crystal & symmetry & case & method & direction-averaged surface stress (tensile positive) [N/m] \\
\hline
LaZnIn$_5$(112) surface & P4/mmm & outermost layer 2 In, subsurface LaZnIn & DFT-r2SCAN & 1.7 \\